Calculated properties

ZrTa2C2 (R-3m) was studied in r²SCAN, where its E_f equals -0.7 eV atom⁻¹.